DFT results

At the DFT-r2SCAN level, the (20-1) face of Ni3Si4 [C2/m, #12] shows a r2SCAN energy change on adsorption of H2S without dissociation of -0.29 eV.